r2SCAN gives Pt4SeS3 (space group P-4m2) (at 600 K) a cubic forces at classical thermal displacements percent of harmonic of 19, a four phonon percent of heat carrying phonons scattering of 14 and a tunnelling percent of conductivity of 1.